Computed values

compound & space group & functional & result \\
\hline
Ca$_{2}$Os$_{2}$Ge$_{2}$C & C2/m & PET-OMAD-S (machine-learned potential) & volume of the conventional unit cell (14 atoms) 247.8 Å³; volume per atom 17.70 Å³ \\
CaInSn4 & Immm & PBEsol & unit cell volume (12 atoms) 321.7 Å³ \\